{"formula": "InAl5", "sg": "P4/mmm", "xc": "r2SCAN meta-GGA", "energy above hull [meV/atom]": 90, "cohesive energy [eV/atom]": 3.30, "states at Fermi level [per eV per atom]": 0.42, "unenhanced Sommerfeld coefficient [mJ/(mol K²)]": 5.88, "density [g/cm³]": 3.93}
{"formula": "Co2MgAsP", "sg": "Fmm2, no. 42", "case": "ordered, space group Fmm2", "xc": "PBEsol+DMFT", "electronic heat capacity coefficient γ [mJ/(mol K²)]": 14.490}
{"formula": "Al6Ag2NiMo", "sg": "Amm2, no. 38", "case": "uniaxial strain ∥ [100]: -1%", "xc": "PBEsol+DMFT", "electronic heat capacity coefficient γ [mJ/(mol K²)]": 6.62}
{"formula": "Rh20Y7B14", "sg": "Fmmm, no. 69", "xc": "r2SCAN meta-GGA", "energy above hull [meV/atom]": 4, "cohesive energy [eV/atom]": 6.25, "states at Fermi level [per eV per atom]": 0.35, "unenhanced Sommerfeld coefficient [mJ/(mol K²)]": 34.4, "density [g/cm³]": 8.71}
{"formula": "Ga2Pt2Sr", "sg": "I4/mmm, no. 139", "xc": "r2SCAN meta-GGA", "energy above hull [meV/atom]": 64, "cohesive energy [eV/atom]": 4.64, "states at Fermi level [per eV per atom]": 0.38, "unenhanced Sommerfeld coefficient [mJ/(mol K²)]": 4.50, "density [g/cm³]": 10.53, "formation energy with spin-orbit coupling [eV/atom]": -0.851}
{"formula": "amorphous Si58N30H12 at 2.165 g/cm³", "xc": "r2SCAN+rVV10", "remark": "a learned potential made the glass", "vibrational entropy at 300 K [k_B per atom]": 1.70, "zero-point energy [meV/atom]": 103}
{"formula": "Ti6CN5", "sg": "P-6m2", "xc": "PBEsol+DMFT", "electronic heat capacity coefficient γ [mJ/(mol K²)]": 32.63}
{"formula": "RuAl6", "sg": "Cmcm", "xc": "r2SCAN meta-GGA", "vibrational entropy (50 K) [J/(mol K)]": 10.5, "vibrational entropy (100 K) [J/(mol K)]": 44.1, "vibrational entropy (200 K) [J/(mol K)]": 118.3, "vibrational entropy (298 K) [J/(mol K)]": 176.4, "vibrational entropy (600 K) [J/(mol K)]": 290.5, "vibrational entropy (1000 K) [J/(mol K)]": 378.0}
{"formula": "CoN", "sg": "F-43m, no. 216", "xc": "PBEsol+DMFT", "electronic heat capacity coefficient γ [mJ/(mol K²)]": 5.124}
{"formula": "BaNi2P2", "sg": "I4/mmm", "xc": "PBEsol+DMFT at 600 K with a fixed double counting", "magnetic ions' share of the states at the poorer edge of the gap by DMFT, taken as 0 if there is no gap or a wide band sets it [%]": 0.00, "electronic heat capacity coefficient by DMFT [mJ/(mol K²)]": 9.0}
{"formula": "Ni5Ir", "sg": "C2/m, no. 12", "case": "uniaxial strain ∥ [001]: +0.8%", "xc": "PBEsol+DMFT", "electronic heat capacity coefficient γ [mJ/(mol K²)]": 44.130}
{"formula": "V2S3(11-20) slab", "sg": "R-3c, no. 167", "case": "5.6 Å thick layer", "xc": "PBEsol+DMFT", "electronic heat capacity coefficient γ [mJ/(mol K²)]": 19.335}
{"formula": "Co3PtSi4", "sg": "R3, no. 146", "xc": "r2SCAN meta-GGA", "lowest optical phonon at the zone centre (negative if imaginary) [cm⁻¹]": 119.3, "mean linear thermal expansion coefficient at 300 K [10⁻⁶/K]": 10.15, "mean Grüneisen parameter at 300 K": 2.253, "heat capacity at constant pressure at 300 K [J/(mol K)]": 180.40, "entropy at 298.15 K [J/(mol K)]": 196.48}
{"formula": "ReMnSr2N4", "sg": "Pmmn, no. 59", "xc": "r2SCAN meta-GGA", "energy above hull [meV/atom]": 35, "cohesive energy [eV/atom]": 4.99, "states at Fermi level [per eV per atom]": 0.22, "unenhanced Sommerfeld coefficient [mJ/(mol K²)]": 4.24, "density [g/cm³]": 6.23, "formation energy with spin-orbit coupling [eV/atom]": -0.795}
{"formula": "Ta3Ti", "sg": "P4/mmm, no. 123", "xc": "PBEsol+DMFT", "electronic heat capacity coefficient γ [mJ/(mol K²)]": 16.592}
{"formula": "V2NbTiN4", "sg": "P4/mmm, no. 123", "case": "biaxially strained by -1% in the (110) plane", "xc": "PBEsol+DMFT", "electronic heat capacity coefficient γ [mJ/(mol K²)]": 48.408}
{"formula": "ZrTiGa2", "sg": "P4/mmm", "xc": "r2SCAN meta-GGA", "energy above hull [meV/atom]": 88, "cohesive energy [eV/atom]": 4.55, "states at Fermi level [per eV per atom]": 0.51, "unenhanced Sommerfeld coefficient [mJ/(mol K²)]": 4.80, "density [g/cm³]": 6.72}
{"formula": "a-In–Al–Zn–O (23.3 at.% In, 10 at.% Al, 8.3 at.% Zn and 58.3 at.% O)", "xc": "r2SCAN+rVV10", "remark": "a learned potential made the glass", "vibrational entropy at 300 K [k_B per atom]": 2.45, "zero-point energy [meV/atom]": 66.9}
{"formula": "ordered W0.375Mo0.625", "sg": "Im-3m, no. 229", "xc": "DFT (PBEsol)", "lowest optical phonon at the zone centre (negative if imaginary) [cm⁻¹]": 127.4, "mean linear thermal expansion coefficient at 300 K [10⁻⁶/K]": 4.725, "mean Grüneisen parameter at 300 K": 1.669, "heat capacity at constant pressure at 300 K [J/(mol K)]": 23.81, "entropy at 298.15 K [J/(mol K)]": 29.91}
{"formula": "SnInSrBa", "sg": "Amm2, no. 38", "xc": "r2SCAN meta-GGA", "energy above hull [meV/atom]": 33, "cohesive energy [eV/atom]": 3.08, "states at Fermi level [per eV per atom]": 0.42, "unenhanced Sommerfeld coefficient [mJ/(mol K²)]": 4.00, "density [g/cm³]": 4.96, "formation energy with spin-orbit coupling [eV/atom]": -0.714}
{"formula": "PtCa6Te2", "sg": "P-62m, no. 189", "xc": "r2SCAN+rVV10", "energy above hull [meV/atom]": 104, "cohesive energy [eV/atom]": 3.74, "states at Fermi level [per eV per atom]": 0.41, "unenhanced Sommerfeld coefficient [mJ/(mol K²)]": 8.64, "density [g/cm³]": 4.30, "formation energy with spin-orbit coupling [eV/atom]": -1.013}
{"formula": "amorphous In61Al39 oxide", "xc": "r2SCAN+rVV10", "remark": "a learned potential made the glass", "vibrational entropy at 300 K [k_B per atom]": 2.29, "zero-point energy [meV/atom]": 72.0}
{"formula": "Pt3In2Sn2", "sg": "C2/m", "xc": "r2SCAN meta-GGA", "energy above hull [meV/atom]": 91, "cohesive energy [eV/atom]": 4.57, "states at Fermi level [per eV per atom]": 0.34, "unenhanced Sommerfeld coefficient [mJ/(mol K²)]": 5.53, "density [g/cm³]": 12.03, "formation energy with spin-orbit coupling [eV/atom]": -0.488}
{"formula": "GaIrRuZr", "sg": "F-43m, no. 216", "xc": "r2SCAN meta-GGA", "isochoric heat capacity (50 K) [J/(mol K)]": 23.6, "isochoric heat capacity (100 K) [J/(mol K)]": 62.0, "isochoric heat capacity (200 K) [J/(mol K)]": 87.6, "isochoric heat capacity (298 K) [J/(mol K)]": 94.0, "isochoric heat capacity (600 K) [J/(mol K)]": 98.4, "isochoric heat capacity (1000 K) [J/(mol K)]": 99.2}
{"formula": "PdRb2F6", "sg": "Fm-3m, no. 225", "xc": "r2SCAN meta-GGA", "isochoric heat capacity (50 K) [J/(mol K)]": 71.1, "isochoric heat capacity (100 K) [J/(mol K)]": 118.8, "isochoric heat capacity (200 K) [J/(mol K)]": 169.2, "isochoric heat capacity (298 K) [J/(mol K)]": 192.6, "isochoric heat capacity (600 K) [J/(mol K)]": 215.1, "isochoric heat capacity (1000 K) [J/(mol K)]": 220.5}
{"formula": "Ga2CuRh3Mg3", "sg": "P-62m, no. 189", "xc": "r2SCAN meta-GGA", "energy above hull [meV/atom]": 109, "cohesive energy [eV/atom]": 3.91, "states at Fermi level [per eV per atom]": 0.30, "unenhanced Sommerfeld coefficient [mJ/(mol K²)]": 6.30, "density [g/cm³]": 7.43}
{"formula": "Ga2Ir5Si", "sg": "Pbam, no. 55", "xc": "r2SCAN meta-GGA", "energy above hull [meV/atom]": 12, "cohesive energy [eV/atom]": 6.17, "states at Fermi level [per eV per atom]": 0.29, "unenhanced Sommerfeld coefficient [mJ/(mol K²)]": 5.44, "density [g/cm³]": 17, "formation energy with spin-orbit coupling [eV/atom]": -0.391}
{"formula": "Rh4La2Ge3As", "sg": "P-4m2, no. 115", "xc": "r2SCAN meta-GGA", "energy above hull [meV/atom]": 63, "cohesive energy [eV/atom]": 5.39, "states at Fermi level [per eV per atom]": 0.47, "unenhanced Sommerfeld coefficient [mJ/(mol K²)]": 11.1, "density [g/cm³]": 8.75}
{"formula": "VMn2Si", "sg": "F-43m, no. 216", "xc": "PBEsol+DMFT", "electronic heat capacity coefficient γ [mJ/(mol K²)]": 57.48}
{"formula": "Nb2VTiN2", "sg": "Imm2, no. 44", "xc": "PBEsol+DMFT", "electronic heat capacity coefficient γ [mJ/(mol K²)]": 13.992}
{"formula": "MnB4", "sg": "Pnnm, no. 58", "case": "biaxially strained by +1% in the (100) plane", "xc": "PBEsol+DMFT", "electronic heat capacity coefficient γ [mJ/(mol K²)]": 10.235}
{"formula": "CuTaZr metallic glass (atomic ratio Cu:Ta:Zr = 57:37:6)", "xc": "r2SCAN meta-GGA", "remark": "a learned potential made the glass; the alloy has partly unmixed", "vibrational entropy at 300 K [k_B per atom]": 4.45, "zero-point energy [meV/atom]": 27.5}